DFT results

MnAlCl5 (C2/c, monoclinic) / r2SCAN+U+rVV10 / Neel temperature 16 K / mean field temperature 51 K / Curie Weiss temperature -54 K
C6H14Mn2N2O10P2 (P21/c, monoclinic) / r2SCAN+rVV10 / Neel temperature 12 K / mean field temperature 39 K / Curie Weiss temperature -50 K / magnon bandwidth 3.1 meV / fastest magnon speed 1.4 km/s / slowest magnon speed 0.72 km/s